Calculated properties

With r2SCAN+U, harmonic, at constant volume, we obtain for Li2TiO3 in Cmc2_1, No. 36 a harmonic heat capacity at 298 K by r2SCAN+U of 107.4 J/(mol K). In the lab, Li2TiO3 (C2/c) shows a heat capacity of 26.26 cal/(mol K) (298 K).
Calculations on W3TeO12 in P1, No. 1 with r2SCAN+U, harmonic, at constant volume yield a harmonic heat capacity at 298 K by r2SCAN+U of 288 J/(mol K).